DFT results

crystal & space group & case & theory & remark & result & experimental value \\
\hline
SSe$_2$ & No. 1 & - & r2SCAN and r2SCAN+rVV10 & signs depend on the cell's orientation & EO coefficient r53 -0.16 pm/V; EO coefficient r32 -0.13 pm/V; EO coefficient r41 0.10 pm/V; EO coefficient r52 -0.04 pm/V; EO coefficient r43 -0.03 pm/V; EO coefficient r61 -0.03 pm/V & - \\
AgS$_3$SnY & No. 11 & - & HSE06 & - & calculated bandgap energy 1.9 eV & - \\
ordered ZnGa$_{0.5}$Al$_{0.5}$ & No. 12 & +2.4% isotropic strain within the (001) plane & r2SCAN & - & unit-cell parameter a 9.314 angstrom; unit-cell edge length b 2.882 angstrom; lattice parameter c 4.713 angstrom; theoretical density 6.027 g/cm3; mean NN distance 2.738 angstrom; distance from aluminum to the closest atom in its first coordination shell 2.761 angstrom & - \\
SrZn(CO3)2 & R-3 & - & HSE06 & - & calculated E$_g$^dir 6.80 eV; calculated band gap with SOC 6.10 eV & - \\
Ba$_3$IrLiO$_6$ & No. 15 & - & HSE06 & - & maximum absolute site-projected moment within Ir spheres 0.89 μB; maximum absolute site-projected moment within O spheres 0.19 μB & - \\
InSe(0001) [R3m] on BaSe$_3$(101) [P$\bar{4}$2$_1$m] & - & - & r2SCAN+rVV10 & - & work of separation 0.29 J/m²; smallest cross-interface atomic separation 3.21 angstrom; interface dipole barrier 0.28 eV & - \\
copper gold niobium sulfide (CuAuNb2S4) & No. 164 & - & r2SCAN & - & mean atomic volume 18 A^3/atom & - \\
In$_5$KS$_8$ & No. 12 & - & r2SCAN & - & energy above the ground-state hull 0.0 meV per atom; cohesive energy per atom 3.49 eV atom⁻¹; theoretical density 4.30 g/cm3 & - \\
MnOSb & No. 129 & - & r2SCAN+rVV10 & - & second-order elastic constant C$_{11}$ 182 GPa; second-order elastic constant C$_{12}$ 79.0 GPa; second-order elastic constant C$_{13}$ 48.1 GPa; second-order elastic constant C$_{33}$ 44.3 GPa; second-order elastic constant C$_{44}$ 11.8 GPa; second-order elastic constant C$_{66}$ 74.7 GPa & - \\
SrPdIrO6 & P-31c & at 300 K & r2SCAN & - & upper cut-off frequency enclosing 50% of the integrated spectral thermal conductivity κ(ω) for 100 nm grains 72 cm-1; upper cut-off frequency enclosing 90% of the integrated spectral thermal conductivity κ(ω) for 100 nm grains 197 cm-1 & - \\
Pt$_3$Sb$_2$ & No. 72 & - & r2SCAN & - & imaginary part of the interband dielectric function at 3 eV 16; imaginary part of the interband dielectric function at 5 eV 8.7 & - \\
cubic AlF$_6$K$_2$Li & - & p-type transport & r2SCAN + spin-orbit coupling & - & maximum power factor divided by relaxation time at 300 K 32 ×10¹⁰ W/(m K² s); maximum power factor divided by relaxation time at 600 K 40 ×10¹⁰ W/(m K² s); maximum power factor divided by relaxation time at 900 K 40 ×10¹⁰ W/(m K² s) & - \\
HfRu$_2$Ti$_2$V$_2$Zr & No. 115 & - & MS-PBEl & - & N(E) within ~0.4 eV of E$_F$ 0.717 states/eV per atom; highest spin magnetic moment among all atomic sites 2.127 μB & - \\
FeBe12 & I4/mmm & - & r2SCAN & - & smallest beryllium–beryllium separation d$_{min}$ 2.05 angstrom; Fe–Be nearest-neighbor distance 2.48 angstrom & - \\
Ca$_2$F$_8$MgSr & No. 10 & - & r2SCAN & - & hole eff. mass (10° from c) 5.4 m_e; m*$_h$,b 8.2 m_e; valence-band hole effective mass at an angle of 10° to the reciprocal axis a* 18 m_e & - \\
CoMo$_4$Ta$_5$ & No. 123 & - & r2SCAN & - & theoretical density 13.8 g/cm3 & - \\
O$_4$SbSc & No. 13 & - & vdW-DF3-opt1 & - & calculated E$_g$ (direct) 2.972 eV & - \\
Sc3IrGa2AlGe2 & Amm2 & - & r2SCAN & metallic, and in good metals electrons carry most of the heat & Wiedemann–Franz electronic thermal conductivity at 300 K 18 W/(m K); ratio of bulk modulus to shear modulus 1.48; speed of longitudinal sound waves 5.65 km s⁻¹; S-wave velocity V$_S$ 3.37 km s⁻¹; average sound velocity 3.73 km s⁻¹; θ$_D$ 429 K; amorphous limit of the lattice thermal conductivity 1.0 W/(m K) & - \\
In2TeSe4 & I4/m & - & r2SCAN+rVV10 & - & ΔH$_f$ -0.5 eV atom⁻¹ & - \\
Al(110) [Fm$\bar{3}$m] on La$_2$Hf$_2$O$_7$(110) [Fd$\bar{3}$m] & - & - & r2SCAN+rVV10 & - & smallest cross-interface atomic separation 1.82 angstrom; interface dipole barrier 1.92 eV & - \\
Ga$_3$Mo$_2$Zn$_9$ & No. 164 & - & r2SCAN & - & G-modulus 59.3 GPa; modulus of elasticity in tension 152 GPa; Poisson coefficient 0.28; theoretical density 7.43 g/cm3; bulk modulus 114 GPa; A$_U$ 0.15 & - \\
Ca2GeO4 & Fddd & - & BEEF-vdW & - & ΔH$_f$ -2.6 eV atom⁻¹ & - \\
AlF$_5$Sr & No. 19 & - & r2SCAN & - & electron effective mass m$_n$* (density of states) 0.52 m_e; effective density of states in the conduction band at 300 K 9.4e+18 cm⁻³; spacing of the two lowest CBs 0.74 eV; m$_h$* 7.9 m_e; hole density-of-states effective mass 7.8 m_e; VB effective density of states at 300 K 5.4e+20 cm⁻³ & - \\
Ca$_2$O$_8$PdV$_2$ & No. 2 & - & r2SCAN & - & theoretical density 3.95 g/cm3; energy above the convex hull of competing phases 18 meV per atom; cohesive energy per atom 5.71 eV atom⁻¹ & - \\
ScSeCl & Pmmn & - & r2SCAN+rVV10 & - & energy above the ground-state hull 13 meV per atom; cohesive energy per atom 4.94 eV atom⁻¹; theoretical density 3.58 g/cm3 & - \\
hexagonal F$_6$K$_2$Mn & - & - & r2SCAN+U & - & G-modulus 15.3 GPa; modulus of elasticity in tension 39.1 GPa; Poisson coefficient 0.28; theoretical density 3.18 g/cm3; bulk modulus 29.0 GPa; A$_U$ 0.04 & density = 2.93 g/cm³ (hexagonal, pycnometry) \\
Cs$_2$NaO$_4$P & No. 11 & - & r2SCAN & - & mean Bader atomic volume of cesium 32.5 Å³; mean Bader atomic volume of sodium 8.4 Å³; mean Bader atomic volume of phosphorus 2.9 Å³; mean Bader atomic volume of oxygen 17.1 Å³ & - \\
Ca$_2$Na$_4$P$_4$Ti & No. 9 & - & r2SCAN + spin-orbit coupling & - & energy separation of the spin-split valence bands 5 meV; spin splitting Δ$_{CB}$ 0.00 meV & - \\
double perovskite NiO$_6$Sr$_2$Te & No. 12 & (001) surface, half a layer of Ni termination above O, from the bulk band edges & r2SCAN+U & - & CBM depth below vacuum 2.3 eV & - \\
V5MoRu2 & I4/mmm & - & r2SCAN & - & ρλ product along the least favorable axis 9.26 ×10⁻¹⁶ Ω m² & - \\
As$_3$InTi$_4$ & No. 194 & +1% isotropic strain within the (11$\bar{2}$0) plane & r2SCAN & - & mean atomic volume 19 A^3/atom & - \\
Sc2NbZn & P4/mmm & - & r2SCAN & - & real part ε$_1$ of the complex permittivity for 633 nm light -1.4; Im(ε) at 633 nm 18 & - \\